Crystal & Symmetry & Case & Method & Remark & Result & lab value \\
\hline
HgTcO4Cl & C2/m & - & r²SCAN+rVV10 & - & principal component of the electric field gradient at the technetium site 2.56 ×10²¹ V/m²; asymmetry parameter η of the Tc EFG tensor 0.08; unsigned quadrupole coupling constant (QCC) of Tc 7.97 MHz; highest Tc NQR frequency 1.33 MHz; principal component of the electric field gradient at the chlorine site 23.8 ×10²¹ V/m²; asymmetry parameter η of the Cl EFG tensor 0.19 & - \\
IGZO & P2/m, monoclinic & complex of a Li-on-Zn substitution and F in an interstitial position (Li_Zn–F_i), ordered alloy structure & PBE0 & Li_Zn–F_i can rearrange into a lower defect; F_i(+1) can rearrange into a lower defect; F_i can rearrange into a lower defect & binding energy (Li_Zn⁰ + F_i⁺ ⇌ (Li_Zn-F_i)⁺, positive if bound) 0.46 eV & - \\
CsRbLi4Sb2 & Pmm2, orthorhombic & - & r²SCAN+rVV10 & - & energy spacing of the two uppermost valence bands 0.30 eV & - \\
La2CrMoO8 & C2, monoclinic & uniaxially strained by +3% along [001], zero transverse strain & DFT-PBEsol & - & mean nearest-neighbour distance 1.897 angstrom; shortest Mo–neighbor distance in the first coordination shell 1.784 angstrom; maximum distance from Mo to its first-shell neighbors 1.804 angstrom & - \\
B1 magnesium sulfide & - & F-on-S substitution (F_S), in the growth regime where the defect forms most readily & r²SCAN with HSE06 band edges & - & formation energy ΔE_f with the Fermi level at the center of the bandgap 0.29 eV & - \\
KLaPdO3 & C2/m, monoclinic & p-type conduction & HSE06+SOC & - & maximum power factor divided by relaxation time at 300 K 20 ×10¹⁰ W/(m K² s); maximum power factor divided by relaxation time at 600 K 32 ×10¹⁰ W/(m K² s); maximum power factor divided by relaxation time at 900 K 37 ×10¹⁰ W/(m K² s) & - \\
Y2CoRu3Si4 & P-4m2, tetragonal & - & DFT (r2SCAN) & - & minimum Co–Si interatomic distance 2.34 angstrom; minimum Ru–Si interatomic distance 2.34 angstrom; minimum Y–Co interatomic distance 3.15 angstrom & - \\
Ca3Cd2 & P-3m1 & - & PET-MAD-S 1.6 (machine-learned potential) & - & elastic stiffness c44 17.83 GPa; Poisson's ratio (Hill) 0.251; longitudinal wave velocity of the polycrystalline aggregate 3.751 km/s; polycrystalline shear wave velocity 2.162 km/s; θ_D from the mean sound velocity 223.5 K & - \\
barium ditelluride & I4/mcm, tetragonal & p-type conduction & r²SCAN+SOC & The undoped crystal's own electrons and holes change the coefficient by 10 μV/K or more up to 10¹⁸ per cm³ at 600 K and up to 10¹⁹ at 900 K, and the second set's often at heavier doping and lower temperature too. Those values hang on the gap, and on giving electrons and holes the same relaxation time. r2SCAN usually makes a gap too narrow. HSE06 gives these bands a gap of 1.06 eV & Seebeck coefficient (1e+18 cm⁻³ doping, 300 K) 417 uV/K; Seebeck coefficient (1e+19 cm⁻³ doping, 300 K) 226 uV/K; Seebeck coefficient (1e+20 cm⁻³ doping, 300 K) 78 uV/K; Seebeck coefficient (1e+21 cm⁻³ doping, 300 K) 25 uV/K & - \\
CsTlO2 & R-3m, rhombohedral & - & r²SCAN+SOC & - & spin splitting ΔE_VB 0.00 meV; spin-splitting coefficient α_VB 0.00 eV Å; magnitude of the conduction-band spin splitting 0.00 meV; conduction-band spin-splitting constant α 0.00 eV Å & - \\
AgCu2AsSe4 & I-42m, tetragonal & - & r²SCAN+rVV10 & - & net spin moment 0.00 μB per atom & - \\
CaPt2Al2 & P4/nmm, tetragonal & - & DFT (r2SCAN) & - & unscreened Drude ħω_p 4.10 eV; lowest bare plasma energy over all polarisations 3.34 eV; lowest volume plasmon energy E_p 14.33 eV; −ε_1/ε_2 at 633 nm 0.96; absorptance averaged over the solar spectrum in the opaque limit 31 %; luminous transmittance of a 10 nm thick film 34 % & - \\
Ca2Cu(Te2O4F2)(TeO3)2 & P-1, triclinic & - & r²SCAN+U & - & E above hull 44 meV/atom; mass per unit volume 4.53 g/cm^3; formation energy with SOC -1.854 eV/atom & - \\
a-La0.7Si0.3ON0.43 deposited on GaN & - & - & dielectric-dependent PBE0 & a learned potential made the glass & computed band gap of the dielectric 4.089 eV & - \\
Cu12Cd6Sn5MoTe17Se6Br & P1, triclinic & - & r²SCAN+rVV10 & - & formation enthalpy -0.25 eV/atom & - \\
LiTbSe2 & R-3m, rhombohedral & - & DFT (r2SCAN) & - & electron band mass 0.44 m₀ & - \\
TlMnSnCl5 & C2/c, monoclinic & - & r²SCAN+U+rVV10 & - & spacing between the uppermost valence band and the next one of like spin 0.32 eV & - \\
RuAl5 & I4/mcm, tetragonal & - & DFT (r2SCAN) & - & interband imaginary permittivity ε″ at 3 eV 17; interband imaginary permittivity ε″ at 5 eV 11 & - \\
C11H11NO3S & P-1, triclinic & - & r²SCAN+rVV10 shifted to the HSE06 gap & - & threshold energy for direct absorption of 1 per micrometer 4.51 eV; computed E_onset − E_g 0.02 eV; threshold energy for direct absorption of 10 per micrometer 4.53 eV; direct contribution to the absorption coefficient at 589 nm 0.00 per μm; ideal solar conversion efficiency of a 0.5 micron thick PV cell without phonon-assisted absorption 0.0 % & - \\
K4La3UTe8 & R-3m, rhombohedral & - & r²SCAN+rVV10 & - & electron mass m* in the basal (ab) plane 0.57 m₀; electron m* (∥ c) 0.79 m₀ & - \\
Cs2CdSn3Se8 & P212121, orthorhombic & structure from r2SCAN with the rVV10 vdW correction & G0W0 from r²SCAN & - & computed minimum vertical gap between the valence and conduction bands 2.46 eV & band gap 2.16 eV (orthorhombic) \\
Tb6Pt4Sn3 & I4/mcm, tetragonal & - & DFT (r2SCAN) & 4f moments left out & spin polarization ratio at the Fermi energy (absolute value) 6 % & - \\
Zr30AlSn18Si5 & R-3m, rhombohedral & - & DFT (r2SCAN) & - & B_0 116 GPa & - \\
BeZnSn2As4 & I-4, tetragonal & - & DFT (r2SCAN) & - & phonon contribution to the Helmholtz free energy (T = 50 K) 36 meV/atom; phonon contribution to the Helmholtz free energy (T = 100 K) 32 meV/atom; phonon contribution to the Helmholtz free energy (T = 200 K) 13 meV/atom; phonon contribution to the Helmholtz free energy (T = 298 K) -15 meV/atom; phonon contribution to the Helmholtz free energy (T = 600 K) -145 meV/atom; phonon contribution to the Helmholtz free energy (T = 1000 K) -376 meV/atom & - \\